Ga3AsP2 [P63mc, no. 186] by r²SCAN → unit cell volume 252.7 Å³, number of formula units Z 2
CdCl2 [R-3m] by PBE+D3(BJ) → unit cell volume (hexagonal axes, Z = 3) 223.7 Å³, volume per atom 24.85 Å³
AgRuO4 [P-1] by r²SCAN → unit cell volume 151.2 Å³, number of formula units Z 2, volume per atom 12.60 Å³
MnRh2Al3 [P4/mmm, no. 123] by LDA → unit cell volume (Z = 1) 75.29 Å³
Zn2GeO4 [I-42d, no. 122] by SevenNet-0+D3(BJ) (machine-learned potential) → unit cell volume (28 atoms) 345.2 Å³
olivine-type CaMnGeO4 by PBE+U → unit cell volume (Z = 4) 389.5 Å³
YPd6Sb [P4/mmm, no. 123] by r²SCAN → unit cell volume (Z = 1) 133.6 Å³
KO3Br [R3m, no. 160] by PBE+D4 → unit cell volume (hexagonal axes) 261.7 Å³, number of formula units Z 3